Simulation summary

Crystal & Symmetry & Method & Unit cell volume (20 atoms) [Å³] \\
\hline
orthorhombic Cu2Zn3O5 & Imm2 & r2SCAN & 233.2 \\